Computed values

Q: What does PBEsol give for Heusler InAu2Y?
A: The unit cell volume is 326.1 Å³ and the number of formula units Z is 4.

Q: What does MACE-MPA-0 (machine-learned potential) give for InPdAu2Co [P3m1, trigonal]?
A: The unit cell volume is 92.74 Å³, the number of formula units Z is 1 and the volume per atom is 18.55 Å³.

Q: What does HSE06 give for CrCu3Te4 [P-43m]?
A: The conventional cell volume is 214.8 Å³, the number of atoms in the cell is 8 and the volume per atom is 26.85 Å³.

Task: estimate the HSE06 result for VCa2O3 [Immm, orthorhombic].
Answer: unit-cell volume 147.9 Å³ and number of atoms in the cell 12

Q: What does HSE06+D3 give for Ag3PS4 [I-42m, tetragonal]?
A: The cell volume is 334.7 Å³ and the number of atoms in the cell is 16.

Q: What does PET-OMat-S+D3(BJ) (machine-learned potential) give for InAlGaN3 [Cm]?
A: The volume of the conventional unit cell (Z = 4) is 298.0 Å³.

Task: estimate the SG4 result for Sr3Ga3Ge2SbO14 [P321].
Answer: unit-cell volume 311.3 Å³, number of atoms in the cell 23 and volume per atom 13.54 Å³

Q: What does PBE give for B13Ge2 [R-3m]?
A: The unit cell volume (hexagonal axes) is 420.8 Å³, the number of atoms in the cell is 45 and the volume per atom is 9.351 Å³.

Task: estimate the PBEsol result for SnTi3C [Pm-3m, cubic].
Answer: conventional cell volume (Z = 1) 73.89 Å³ and volume per atom 14.78 Å³

Q: What does r2SCAN give for CaPd6Sb [P4/mmm]?
A: The unit-cell volume (8 atoms) is 133.2 Å³ and the volume per atom is 16.65 Å³.

Q: What does HSE06 give for WZrK2O6 [Fm-3m, cubic]?
A: The unit cell volume (Z = 4) is 521.9 Å³.

Q: What does r2SCAN+rVV10 give for SmK3As2S8 [C2/c, monoclinic]?
A: The unit cell volume is 1510 Å³ and the number of atoms in the cell is 56.

Q: What does PBEsol give for BiSb [Fm-3m, cubic]?
A: The cell volume (8 atoms) is 249.6 Å³.

Task: estimate the r2SCAN result for LuSc3Ga2Al2O12 [R3].
Answer: volume of the unit cell (hexagonal axes, 60 atoms) 619.5 Å³

Q: What does PBEsol give for Ni4Ti2ZrHfGe4 [Pm, monoclinic]?
A: The conventional cell volume is 185.6 Å³ and the number of atoms in the cell is 12.

Q: What does r2SCAN give for B1 CsBr?
A: The conventional cell volume is 392.2 Å³ and the number of atoms in the cell is 8.